Computed values

compound & symmetry & functional & vibrational entropy (50 K) [J/(mol K)] & vibrational entropy (100 K) [J/(mol K)] & vibrational entropy (200 K) [J/(mol K)] & vibrational entropy (298 K) [J/(mol K)] & vibrational entropy (600 K) [J/(mol K)] & vibrational entropy (1000 K) [J/(mol K)] \\
\hline
DyCoIn5 & P4/mmm & r2SCAN & 42.0 & 118.3 & 224.0 & 290.5 & 410.2 & 499.1 \\
gadolinium vanadate (GdVO4) & I4_1/a & r2SCAN & 7.2 & 29.4 & 77.4 & 117.6 & 205.2 & 277.8 \\
MnIn4SnS8 & R3m & r2SCAN & 57 & 164 & 343 & 469 & 703 & 879 \\
potassium tetrafluoroaurate (KAuF4) & I4/mcm & r2SCAN & 29.4 & 72.0 & 139.2 & 187.2 & 283.2 & 357.6 \\
ZnMo2O4 & Fd-3m & r2SCAN+U & 7.7 & 30.8 & 84.7 & 133.0 & 238.7 & 324.1 \\
CsNiI3 & P6_3/mmc & r2SCAN+U+rVV10 & 63.0 & 130.5 & 211.0 & 259.5 & 346.0 & 409.5 \\
Bi2NiPtO6 & R3 & r2SCAN+U & 24 & 70 & 161 & 236 & 391 & 514 \\
AgCu2SiF8 & P-1 & r2SCAN & 44 & 112 & 228 & 319 & 505 & 653 \\
LaCr4Al8 & I4/mmm & r2SCAN & 14 & 77 & 221 & 332 & 546 & 708 \\
SrCaAg2P2 & P-3m1 & r2SCAN & 28.8 & 83.4 & 166.8 & 222.0 & 323.4 & 399.0 \\
ZrNi4Sn & F-43m & r2SCAN & 21.6 & 69.6 & 148.8 & 203.4 & 304.2 & 379.8 \\
InNbTeO5(TeO3) & Pca2_1 & r2SCAN & 22 & 71 & 172 & 256 & 436 & 581 \\
Tl3PS4 & Pnma & r2SCAN+rVV10 & 84.8 & 162.4 & 266.4 & 336.0 & 468.0 & 568.8 \\
Li2BeSiS4 & I-4 & r2SCAN & 8.8 & 36.8 & 104.0 & 161.6 & 285.6 & 384.0 \\
Bi2Fe4O9 & Pbam & r2SCAN+U & 32 & 94 & 222 & 330 & 558 & 741 \\
CeB2O4Cl & P-1 & r2SCAN+U & 12.0 & 43.2 & 100.8 & 147.2 & 251.2 & 341.6 \\
NaC2O3N2H3 & P21/m & r2SCAN & 14 & 47 & 107 & 154 & 268 & 377 \\
barium magnesium carbonate (BaMg(CO3)2) & R-3c & r2SCAN & 21 & 63 & 136 & 194 & 322 & 434 \\
Ba2PtZrO6 & Fm-3m & r2SCAN & 16 & 62 & 155 & 229 & 383 & 506 \\
ZrCo2Si2 & I4/mmm & r2SCAN & 4.0 & 24.0 & 71.0 & 110.0 & 189.0 & 251.0 \\
In3AlO6 & R-3 & r2SCAN & 9 & 39 & 113 & 180 & 330 & 451 \\
A-site-ordered perovskite SmCu3Fe4O12 & - & r2SCAN+U & 14 & 72 & 218 & 354 & 654 & 898 \\
Ca2TiSnSi2O10 & P-1 & r2SCAN & 14 & 59 & 168 & 267 & 493 & 683 \\
La3BeCrS7 & P63 & r2SCAN & 35 & 108 & 247 & 349 & 546 & 696 \\